Computed values

[r²SCAN] ZnFe₃Ti₂ [P6₃/mmc, No. 194]: main component V_zz of the EFG tensor at Zn = -5.09 ×10²¹ V/m², EFG asymmetry parameter η at the Zn site = 0.00, magnitude of e²qQ/h at the Zn site = 15.0 MHz, highest zero-field quadrupole resonance frequency of the Zn nuclei = 4.50 MHz
[r²SCAN] Zn₄CoZr₅ [P4/mmm, No. 123]: main component V_zz of the EFG tensor at Co = -2.00 ×10²¹ V/m², EFG asymmetry parameter η at the Co site = 0.00, magnitude of e²qQ/h at the Co site = 20.3 MHz, highest zero-field quadrupole resonance frequency of the Co nuclei = 4.36 MHz
[r²SCAN] Zn₄Ir₂Ni [I4/mmm, No. 139]: main component V_zz of the EFG tensor at Ni = -2.06 ×10²¹ V/m², EFG asymmetry parameter η at the Ni site = 0.00, magnitude of e²qQ/h at the Ni site = 8.08 MHz, highest zero-field quadrupole resonance frequency of the Ni nuclei = 4.04 MHz, main component V_zz of the EFG tensor at Zn = 9.33 ×10²¹ V/m², EFG asymmetry parameter η at the Zn site = 0.46
[r²SCAN] Mg5Pd2Zn [Pbam]: main component V_zz of the EFG tensor at Zn = -1.39 ×10²¹ V/m², EFG asymmetry parameter η at the Zn site = 0.90, magnitude of e²qQ/h at the Zn site = 4.10 MHz, highest zero-field quadrupole resonance frequency of the Zn nuclei = 1.10 MHz
[r2SCAN+rVV10] C₉H₇N₃OS [P-1, No. 2]: main component V_zz of the EFG tensor at O = -14.2 ×10²¹ V/m², EFG asymmetry parameter η at the O site = 0.29, magnitude of e²qQ/h at the O site = 8.78 MHz, highest zero-field quadrupole resonance frequency of the O nuclei = 2.59 MHz, main component V_zz of the EFG tensor at S = -18.8 ×10²¹ V/m², EFG asymmetry parameter η at the S site = 0.96
[r²SCAN] Ru₃MoSc₂ [Cmmm, No. 65]: main component V_zz of the EFG tensor at Sc = -0.48 ×10²¹ V/m², EFG asymmetry parameter η at the Sc site = 0.05, magnitude of e²qQ/h at the Sc site = 2.53 MHz, highest zero-field quadrupole resonance frequency of the Sc nuclei = 0.542 MHz, main component V_zz of the EFG tensor at Mo = 1.49 ×10²¹ V/m², EFG asymmetry parameter η at the Mo site = 0.21
[r²SCAN] ScIrIn [P-62m]: main component V_zz of the EFG tensor at Sc = -2.06 ×10²¹ V/m², EFG asymmetry parameter η at the Sc site = 0.80, magnitude of e²qQ/h at the Sc site = 11.0 MHz, highest zero-field quadrupole resonance frequency of the Sc nuclei = 2.19 MHz, main component V_zz of the EFG tensor at In = 10.0 ×10²¹ V/m², EFG asymmetry parameter η at the In site = 0.64
[r²SCAN] IrCoMnNb [Pmmm, No. 47]: main component V_zz of the EFG tensor at Nb = 4.70 ×10²¹ V/m², EFG asymmetry parameter η at the Nb site = 0.08, magnitude of e²qQ/h at the Nb site = 36.4 MHz, highest zero-field quadrupole resonance frequency of the Nb nuclei = 6.06 MHz, main component V_zz of the EFG tensor at Mn = -1.85 ×10²¹ V/m², EFG asymmetry parameter η at the Mn site = 0.15
[r²SCAN] Ni₃Nb₂Ge [P6₃/mmc, No. 194]: main component V_zz of the EFG tensor at Nb = -1.14 ×10²¹ V/m², EFG asymmetry parameter η at the Nb site = 0.00, magnitude of e²qQ/h at the Nb site = 8.81 MHz, highest zero-field quadrupole resonance frequency of the Nb nuclei = 1.47 MHz, main component V_zz of the EFG tensor at Ni = -0.53 ×10²¹ V/m², EFG asymmetry parameter η at the Ni site = 0.82
[r2SCAN+rVV10] C₁₃H₁₃NO₂S [P2₁, No. 4]: main component V_zz of the EFG tensor at N = -7.38 ×10²¹ V/m², EFG asymmetry parameter η at the N site = 0.04, magnitude of e²qQ/h at the N site = 3.65 MHz, highest zero-field quadrupole resonance frequency of the N nuclei = 2.77 MHz, main component V_zz of the EFG tensor at S = 15.7 ×10²¹ V/m², EFG asymmetry parameter η at the S site = 0.47
[r2SCAN+rVV10] K2MnS3 [Cmcm]: main component V_zz of the EFG tensor at K = 1.74 ×10²¹ V/m², EFG asymmetry parameter η at the K site = 0.71, magnitude of e²qQ/h at the K site = 2.53 MHz, highest zero-field quadrupole resonance frequency of the K nuclei = 1.37 MHz, main component V_zz of the EFG tensor at Mn = -1.78 ×10²¹ V/m²
[r2SCAN+rVV10] RbNaMg2Br6 [C2/c]: main component V_zz of the EFG tensor at Rb = 2.63 ×10²¹ V/m², EFG asymmetry parameter η at the Rb site = 0.90, magnitude of e²qQ/h at the Rb site = 8.50 MHz, highest zero-field quadrupole resonance frequency of the Rb nuclei = 4.79 MHz, main component V_zz of the EFG tensor at Na = -0.94 ×10²¹ V/m², EFG asymmetry parameter η at the Na site = 0.07
[r2SCAN+U] NbTi₃O₈ [C2/m, No. 12]: main component V_zz of the EFG tensor at Nb = 5.08 ×10²¹ V/m², EFG asymmetry parameter η at the Nb site = 0.17, magnitude of e²qQ/h at the Nb site = 39.3 MHz, highest zero-field quadrupole resonance frequency of the Nb nuclei = 6.54 MHz
[r2SCAN+rVV10] MgTlRbCl₄ [P2₁/m, No. 11]: main component V_zz of the EFG tensor at Mg = -0.34 ×10²¹ V/m², EFG asymmetry parameter η at the Mg site = 0.42, magnitude of e²qQ/h at the Mg site = 1.62 MHz, highest zero-field quadrupole resonance frequency of the Mg nuclei = 0.472 MHz
[r²SCAN] GaInS₃ [P6₁, No. 169]: main component V_zz of the EFG tensor at In = -4.26 ×10²¹ V/m², EFG asymmetry parameter η at the In site = 0.56, magnitude of e²qQ/h at the In site = 79.5 MHz, highest zero-field quadrupole resonance frequency of the In nuclei = 12.9 MHz, main component V_zz of the EFG tensor at Ga = -3.00 ×10²¹ V/m², EFG asymmetry parameter η at the Ga site = 0.79
[r2SCAN+rVV10] C₁₅H₁₄ClN₅O₄ [C2/c, No. 15]: main component V_zz of the EFG tensor at Cl = 0.88 ×10²¹ V/m², EFG asymmetry parameter η at the Cl site = 0.81, magnitude of e²qQ/h at the Cl site = 1.73 MHz, highest zero-field quadrupole resonance frequency of the Cl nuclei = 0.958 MHz